Task: estimate the r²SCAN+D4 result for β-GaSe (P63/mmc).
Answer: magnetic moment per formula unit 0.00 μB

Q: What does DFT-HSE06 give for Zr2MoSe3Te3 (Cm) (remark: not the ground state)?
A: The magnetic moment per formula unit is 2.35 μB.

Q: What does DFT-r2SCAN give for Pd2Ag2Zn (I4/mmm)?
A: The magnetic moment per formula unit is 0.00 μB.

Q: What does DFT-r2SCAN give for Cu6NaO8 (Fm-3m)?
A: The magnetic moment per formula unit is 3.0 μB.

Q: What does DFT-r2SCAN give for PbCdC2O6 (R-3)?
A: The magnetic moment per formula unit is 0.00 μB.

Task: estimate the DFT-PBE result for KNa3WO5 (C2/m).
Answer: magnetic moment per formula unit 0.00 μB

Task: estimate the DFT-r2SCAN result for Sc4SeS3 (Cmmm).
Answer: magnetic moment per formula unit 0.00 μB

Task: estimate the DFT-r2SCAN result for Sn6Ru4Ba (I-42m).
Answer: magnetic moment per formula unit 0.00 μB

Task: estimate the DFT-r2SCAN result for W3O5 (P-1).
Answer: magnetic moment per formula unit 0.00 μB

Task: estimate the DFT-r2SCAN result for Zr6ZnN3 (P21/m).
Answer: magnetic moment per formula unit 0.00 μB

Q: What does DFT-PBE give for NbFeCaSrO6 (F-43m) (remark: doubtful; other calculations of this phase find no net moment)?
A: The magnetic moment per formula unit is 2.70 μB.

Task: estimate the optB88-vdW result for ZrGeSi2Te6 (R3).
Answer: magnetic moment per formula unit 0.00 μB